r²SCAN gives aluminium oxyhydroxide in #31 (absolute temperature 300 K) a frequency below which heat is carried in 100 nm grains (50%) of 239 cm-1 and a frequency below which heat is carried in 100 nm grains (90%) of 445 cm-1.

r²SCAN gives Sr2ScF7 in #14 (absolute temperature 300 K) a frequency below which heat is carried in 100 nm grains (50%) of 57 cm-1 and a frequency below which heat is carried in 100 nm grains (90%) of 191 cm-1.

r²SCAN gives Mg2ZnWN4 in #121 (absolute temperature 600 K) a frequency below which heat is carried in 100 nm grains (50%) of 91 cm-1 and a frequency below which heat is carried in 100 nm grains (90%) of 239 cm-1.

r2SCAN+rVV10 predicts that Ba2HOBr in P3m1 (at 600 K) has a frequency below which heat is carried in 100 nm grains (50%) of 54 cm-1 and a frequency below which heat is carried in 100 nm grains (90%) of 99 cm-1.

r2SCAN+rVV10 predicts that Hg3BeTe4 in #215 (absolute temperature 300 K) has a frequency below which heat is carried in 100 nm grains (50%) of 26 cm-1 and a frequency below which heat is carried in 100 nm grains (90%) of 61 cm-1.

r²SCAN gives HgBeS2 in #122 (absolute temperature 300 K) a frequency below which heat is carried in 100 nm grains (50%) of 60 cm-1 and a frequency below which heat is carried in 100 nm grains (90%) of 234 cm-1.

r2SCAN+rVV10 gives BiAl2Se4 in #126 (absolute temperature 600 K) a frequency below which heat is carried in 100 nm grains (50%) of 38 cm-1 and a frequency below which heat is carried in 100 nm grains (90%) of 166 cm-1.

r²SCAN predicts that Ca2ZnAsP in #36 (absolute temperature 300 K) has a frequency below which heat is carried in 100 nm grains (50%) of 70 cm-1 and a frequency below which heat is carried in 100 nm grains (90%) of 178 cm-1.

r2SCAN+U predicts that Mn3TeO6 in R-3 (at 300 K) has a frequency below which heat is carried in 100 nm grains (50%) of 67 cm-1 and a frequency below which heat is carried in 100 nm grains (90%) of 169 cm-1.

r2SCAN+rVV10 gives LaHICl in #186 (absolute temperature 300 K) a frequency below which heat is carried in 100 nm grains (50%) of 58 cm-1 and a frequency below which heat is carried in 100 nm grains (90%) of 129 cm-1.

r²SCAN predicts that lithium dihydrogen arsenate in #33 (absolute temperature 300 K) has a frequency below which heat is carried in 100 nm grains (50%) of 43 cm-1 and a frequency below which heat is carried in 100 nm grains (90%) of 296 cm-1.

r²SCAN gives MnScInS4 in #74 (absolute temperature 300 K) a frequency below which heat is carried in 100 nm grains (50%) of 53 cm-1 and a frequency below which heat is carried in 100 nm grains (90%) of 161 cm-1.

r2SCAN+U predicts that FeAs2O6 in C2/m (at 600 K) has a frequency below which heat is carried in 100 nm grains (50%) of 121 cm-1 and a frequency below which heat is carried in 100 nm grains (90%) of 411 cm-1.

r2SCAN+U predicts that Ba3Ta2MoO9 in P-3m1 (at 300 K) has a frequency below which heat is carried in 100 nm grains (50%) of 105 cm-1 and a frequency below which heat is carried in 100 nm grains (90%) of 319 cm-1.

r2SCAN+U predicts that HfVO4 in #13 (absolute temperature 300 K) has a frequency below which heat is carried in 100 nm grains (50%) of 98 cm-1 and a frequency below which heat is carried in 100 nm grains (90%) of 392 cm-1.

r2SCAN+rVV10 gives vacancy-ordered double perovskite Cs2TeCl6 in Fm-3m (at 300 K) a frequency below which heat is carried in 100 nm grains (50%) of 33 cm-1 and a frequency below which heat is carried in 100 nm grains (90%) of 234 cm-1.

r2SCAN+rVV10 predicts that ordered In0.25Ga0.75Se in #186 (absolute temperature 600 K) has a frequency below which heat is carried in 100 nm grains (50%) of 56 cm-1 and a frequency below which heat is carried in 100 nm grains (90%) of 100 cm-1.

r2SCAN+U+rVV10 gives KMgTiCl6 in C2/c (at 300 K) a frequency below which heat is carried in 100 nm grains (50%) of 40 cm-1 and a frequency below which heat is carried in 100 nm grains (90%) of 140 cm-1.

r²SCAN predicts that BaMg2Al2N4 in #8 (absolute temperature 300 K) has a frequency below which heat is carried in 100 nm grains (50%) of 176 cm-1 and a frequency below which heat is carried in 100 nm grains (90%) of 386 cm-1.

r²SCAN gives AuIrS2 in #166 (absolute temperature 600 K) a frequency below which heat is carried in 100 nm grains (50%) of 91 cm-1 and a frequency below which heat is carried in 100 nm grains (90%) of 157 cm-1.

r²SCAN gives ZnBeSe2 in #31 (absolute temperature 300 K) a frequency below which heat is carried in 100 nm grains (50%) of 79 cm-1 and a frequency below which heat is carried in 100 nm grains (90%) of 158 cm-1.

r²SCAN predicts that MgInRhO4 in P4122 (at 300 K) has a frequency below which heat is carried in 100 nm grains (50%) of 84 cm-1 and a frequency below which heat is carried in 100 nm grains (90%) of 215 cm-1.

r²SCAN predicts that K2ScSi4O10F in #87 (absolute temperature 300 K) has a frequency below which heat is carried in 100 nm grains (90%) of 437 cm-1.

r2SCAN+rVV10 predicts that bismuth telluroiodide in #156 (absolute temperature 600 K) has a frequency below which heat is carried in 100 nm grains (50%) of 34 cm-1 and a frequency below which heat is carried in 100 nm grains (90%) of 75 cm-1.

r²SCAN gives CsPb in I41/acd (at 300 K) a frequency below which heat is carried in 100 nm grains (50%) of 13 cm-1 and a frequency below which heat is carried in 100 nm grains (90%) of 30 cm-1.

r2SCAN+rVV10 gives Nb2PdSe2S4 in #12 (absolute temperature 300 K) a frequency below which heat is carried in 100 nm grains (50%) of 75 cm-1 and a frequency below which heat is carried in 100 nm grains (90%) of 172 cm-1.

r²SCAN predicts that SrPtWO6 in #149 (absolute temperature 600 K) has a frequency below which heat is carried in 100 nm grains (50%) of 61 cm-1 and a frequency below which heat is carried in 100 nm grains (90%) of 214 cm-1.

r²SCAN gives Ca2NAt in #166 (absolute temperature 300 K) a frequency below which heat is carried in 100 nm grains (50%) of 66 cm-1 and a frequency below which heat is carried in 100 nm grains (90%) of 213 cm-1.

r²SCAN predicts that MnScAlS4 in Imma (at 600 K) has a frequency below which heat is carried in 100 nm grains (50%) of 61 cm-1 and a frequency below which heat is carried in 100 nm grains (90%) of 227 cm-1.

r2SCAN+rVV10 gives Mn3Si2Te6 in P-31c (at 300 K) a frequency below which heat is carried in 100 nm grains (50%) of 41 cm-1 and a frequency below which heat is carried in 100 nm grains (90%) of 88 cm-1.

r²SCAN predicts that Ba8Zr3Sb4O24 in #139 (absolute temperature 600 K) has a frequency below which heat is carried in 100 nm grains (50%) of 61 cm-1 and a frequency below which heat is carried in 100 nm grains (90%) of 245 cm-1.

r2SCAN+rVV10 predicts that K4ZrTe4 in P42/nmc (at 300 K) has a frequency below which heat is carried in 100 nm grains (50%) of 22 cm-1 and a frequency below which heat is carried in 100 nm grains (90%) of 57 cm-1.